Ni2CrSe4 (Cm) by r²SCAN => maximum local magnetic moment 2.72 Bohr magnetons, J<sub>s</sub> 0.22 T, magnitude of the spin polarisation of the Fermi-level density of states 37 %
barium strontium iron oxide (BaSr<sub>4</sub>Fe<sub>5</sub>O<sub>15</sub>) (Cmmm) by r2SCAN+U => elastic stiffness constant C<sub>44</sub> 112 GPa, elastic stiffness constant C<sub>55</sub> 112 GPa, elastic stiffness constant C<sub>66</sub> 84.7 GPa
SrV2SbO8 (C2/m) by r2SCAN+U => reflection dip wavelength λ<sub>dip</sub> 440 nm, reflectivity at the bottom of the spectral dip 6 %
Be2TeSe (I-42d) by r²SCAN => atomic volume 20 Å3/atom
C<sub>6</sub>H<sub>5</sub>N<sub>3</sub>O<sub>4</sub> (P-1) by r2SCAN+rVV10 => convex hull distance ΔE<sub>hull</sub> 564 meV atom⁻¹, atomization energy per atom 4.75 eV/atom, density 1.75 g/cm3
intermetallic PdCu<sub>4</sub>Au (P2<sub>1</sub>/m) by r²SCAN => Im ε<sub>inter</sub> at ħω = 0.5 eV 46, Im ε<sub>inter</sub> at ħω = 0.75 eV 39, Im ε<sub>inter</sub> at ħω = 1 eV 31, Im ε<sub>inter</sub> at ħω = 1.25 eV 20, Im ε<sub>inter</sub> at ħω = 1.5 eV 15, Im ε<sub>inter</sub> at ħω = 2 eV 12
intermetallic LaPtIn<sub>2</sub> (Cmcm) by r²SCAN => R(450 nm) 54 %, R(550 nm) 56 %, R(633 nm) 56 %, R(650 nm) 55 %
SrMgVF6 (P-31c), at 600 K by r2SCAN+U => lattice thermal conductivity κ<sub>L</sub> of an individual 100 nm crystallite along the a axis 2.0 W/m·K, intragranular κ<sub>lat</sub> along the b axis (grain size 100 nm) 2.0 W/m·K, lattice contribution to the thermal conductivity along c within one grain of size 100 nm 1.6 W/m·K
CLu<sub>2</sub>S (P6<sub>3</sub>/mmc) by vdW-DF-cx => atomic volume 17 Å3/atom
GaNOZn (Pca2<sub>1</sub>) by r²SCAN => first-order pressure coefficient of the electronic gap 24.2 meV/GPa, calculated change in band gap per unit volumetric strain -4.12 eV, calculated volume deformation potential of the minimum direct band gap -4.12 eV, bulk modulus B 170 GPa
calcium lead telluride (CaPb<sub>3</sub>Te<sub>4</sub>) (Cmmm) by the RPA on formation and cohesion (on r2SCAN's orbitals) => formation energy in the random phase approximation -0.80 eV/atom, RPA cohesive energy 3.23 eV/atom
BaClLuO<sub>2</sub> (P4mm) by r²SCAN (remark: doubtful) => reciprocal of the direction-averaged inverse hole effective mass 1.857 m₀
lithium yttrium copper phosphide (LiYCu<sub>2</sub>P<sub>2</sub>) (P-3m1) by r2SCAN + spin-orbit coupling (remark: The undoped crystal's own electrons and holes change the coefficient by 10 μV/K or more up to 10²⁰ per cm³ at 300 K, up to 10²¹ at 600 K and up to 10²¹ at 900 K, and the second set's often at heavier doping and lower temperature too. Those values, of which some even have their sign reversed, hang on the overlap, and on giving electrons and holes the same relaxation time. r2SCAN can close a real gap. HSE06 gives these bands no gap) => S (undoped, 300 K) -8 μV/K, S (undoped, 600 K) -13 μV/K, S (undoped, 900 K) -13 μV/K
intermetallic ScRuIrIn (Pmmm) by r²SCAN => optical dielectric constant (real part, 633 nm) 7.1, Im(ε) at 633 nm 18
In<sub>2</sub>S<sub>3</sub>Sb<sub>2</sub>Te<sub>3</sub> (R-3m) by rVV10 => lowest zone-center optical phonon frequency (negative if imaginary) -66.02 cm-1
intermetallic TaNbPd<sub>2</sub> (P4mm) by rev-vdW-DF2 => near-Fermi-level density of states (DOS, window half-width ≈ 0.2 eV) 0.738 states/eV per atom, average electron speed at the Fermi level 3.738 10⁵ m/s
yttrium indium silicide (Y<sub>2</sub>In<sub>3</sub>Si) (Pmm2) by r²SCAN => principal EFG component V<sub>zz</sub> at the Si site -3.42 ×10²¹ V/m², EFG asymmetry (Si) 0.50
amorphous Ge<sub>0.36</sub>As<sub>0.2</sub>Se<sub>0.44</sub> by r2SCAN+rVV10 (remark: a learned potential made the glass; this method failed its lab check; its conductivities tend to be low) => thermal conductivity (Allen-Feldman, 300 K) 0.180 W/m·K, coefficient of thermal diffusivity at 300 K 0.125 mm²/s
cesium scandium selenide (Cs<sub>3</sub>ScSe<sub>3</sub>) (C2/m) by r2SCAN+rVV10 => formation energy per atom -1.7 eV/atom
intermetallic Ba<sub>2</sub>Sr<sub>2</sub>Au (P4/mmm) by r²SCAN => C<sub>abs</sub>/V of a small sphere in water (400–700 nm) 49 μm²/μm³, C<sub>abs</sub>/V of a small sphere in water (700–1350 nm) 8.6 μm²/μm³
alpha-quartz silicon(IV) oxide, Ga<sub>Si</sub>-Hf<sub>Si</sub> by PBE0 (remark: Ga_Si–Hf_Si(0) has rearranged away from the named sites; Ga_Si–Hf_Si(-1) is lower with its parts further apart) => acceptor level (0/−1) above E<sub>v</sub> 2.30 eV
radium ytterbium silver sulfide (Ra<sub>2</sub>YbAg<sub>5</sub>S<sub>6</sub>) (C2/m) by r²SCAN => 4d-projected local density of states at the Fermi level per eV per silver atom 0.15, 6d-projected local density of states at the Fermi level per eV per radium atom 0.034, 5d-projected local density of states at the Fermi level per eV per ytterbium atom 0.027, 4f-projected local density of states at the Fermi level per eV per ytterbium atom 3.09, 3p-projected local density of states at the Fermi level per eV per sulfur atom 0.32
MgTiCuZn (F-43m) by N12-SX => calculated bandgap energy 0.0 eV
titanium vanadium silicide (TiVSi) (P4/nmm), -1% uniaxial deformation along [100] by r²SCAN => atomic volume 14 Å3/atom